Calculations on Hf2Ir3Pt3 (space group Pmmm) with DFT-r2SCAN yield a shear modulus of elasticity of 154 GPa, a tensile modulus of 389 GPa, a Poisson coefficient of 0.27, a crystal density of 20.2 g/cm³, a bulk modulus (K) of 277 GPa and a universal elastic anisotropy index of 0.26.
With DFT-r2SCAN, we obtain for orthorhombic Li4ON2 (space group Imm2) a shear modulus of elasticity of 29 GPa and a tensile modulus of 72 GPa.
Calculations on orthorhombic Co2MnO6H (space group Pmn2_1) with r2SCAN+rVV10 yield a shear modulus of elasticity of 146 GPa and a tensile modulus of 362 GPa.
With r2SCAN+rVV10, we obtain for rhombohedral Pt8PdCa3 (space group R3m) a shear modulus of elasticity of 71 GPa and a tensile modulus of 187 GPa.
With DFT-r2SCAN, we obtain for rhombohedral ZnPt2Sr (space group R-3m) a shear modulus of elasticity of 50.5 GPa, a tensile modulus of 133 GPa, a Poisson coefficient of 0.31, a crystal density of 11.9 g/cm³, a bulk modulus (K) of 119 GPa and a universal elastic anisotropy index of 0.28.
Calculations on rhombohedral Ni6Nb2Ta5 (space group R-3m) with DFT-r2SCAN yield a shear modulus of elasticity of 103 GPa, a tensile modulus of 267 GPa, a Poisson coefficient of 0.30, a crystal density of 12.9 g/cm³, a bulk modulus (K) of 226 GPa and a universal elastic anisotropy index of 0.11.
Calculations on orthorhombic Pt2MnSr2 (space group Immm) with DFT-r2SCAN yield a shear modulus of elasticity of 32.2 GPa, a tensile modulus of 83.6 GPa, a Poisson coefficient of 0.30, a crystal density of 8.59 g/cm³, a bulk modulus (K) of 67.5 GPa and a universal elastic anisotropy index of 0.20.
Calculations on orthorhombic CdSe2 (space group Pnnm) with r2SCAN+rVV10 yield a shear modulus of elasticity of 17 GPa and a tensile modulus of 46.6 GPa.
With r2SCAN+rVV10, we obtain for Sn4TeSeS2 (space group P2/m) a shear modulus of elasticity of 31.1 GPa, a tensile modulus of 78.5 GPa, a Poisson coefficient of 0.26, a crystal density of 5.82 g/cm³, a bulk modulus (K) of 55.0 GPa and a universal elastic anisotropy index of 2.2.
Calculations on monoclinic Cr5V3Ta3Ti (space group Pm) with DFT-r2SCAN yield a shear modulus of elasticity of 93 GPa and a tensile modulus of 246 GPa.
Calculations on Y6ZnS5 (space group C2/m) with DFT-r2SCAN yield a shear modulus of elasticity of 53.8 GPa, a tensile modulus of 133 GPa, a Poisson coefficient of 0.24, a crystal density of 4.81 g/cm³, a bulk modulus (K) of 85.4 GPa and a universal elastic anisotropy index of 0.86.
Calculations on monoclinic Sc5SeS5 (space group C2/m) with DFT-r2SCAN yield a shear modulus of elasticity of 56.0 GPa, a tensile modulus of 138 GPa, a Poisson coefficient of 0.23, a crystal density of 3.57 g/cm³, a bulk modulus (K) of 85.7 GPa and a universal elastic anisotropy index of 0.61.